Cs3Au3Bi2 (R-3m) was studied in r²SCAN+rVV10, where its cell volume (hexagonal axes) equals 882.2 Å³ and its number of atoms in the cell equals 24.

CsHf2N3 (R3m) was studied in r2SCAN, where its cell volume (hexagonal axes) equals 276.5 Å³ and its number of formula units Z equals 3.